DFT results

Task: estimate the DFT (LDA) result for ScInAl<sub>2</sub>O<sub>6</sub> (P-3m1).
Answer: cell volume per atom 10.3 Å^3/atom